| formula | space group | method | remark | result |
|---|---|---|---|---|
| orthorhombic sodium aluminate | Pna2$_1$ | DD-r²SCANH | - | theoretical energy gap 8.1 eV |
| VOF2 | Cc | HSE06 | - | theoretical minimum direct band gap 3.27 eV |
| trigonal Ta$_2$ScBa$_3$O$_9$ | P$\bar{3}$m1 | r2SCAN | metallic, and in good metals electrons carry most of the heat | Pugh's ductility index (B/G) 1.71; longitudinal sound velocity v$_L$ 6.28 km s⁻¹; transverse elastic wave velocity v$_t$ 3.60 km s⁻¹; average sound velocity 3.99 km s⁻¹; Debye temperature θ$_D$ 495 K; amorphous limit of the lattice thermal conductivity 1.3 W/(m K) |
| orthorhombic nickel antimony sulfide | Pmn2$_1$ | r2SCAN | - | elastic constant C$_{11}$ 147 GPa; elastic constant C$_{12}$ 65.7 GPa; elastic constant C$_{13}$ 58.5 GPa; elastic constant C$_{22}$ 159 GPa; elastic constant C$_{23}$ 60.6 GPa; elastic constant C$_{33}$ 170 GPa |